O2Si (I-43m) by a learned potential, harmonic, at constant volume, without any electrons' part, on a structure that the potential relaxed and DFT didn't -> harmonic heat capacity at 298 K by a learned potential 43.8 J/(mol K); vs expt.: O2Si (cristobalite): heat capacity 10.56 cal/(mol K) (300 K)
Sr2Mg3O5 (Cmcm) by PET-MAD, harmonic, at constant volume, on a structure that the potential relaxed and DFT didn't -> harmonic heat capacity at 298 K by a learned potential 196 J/(mol K)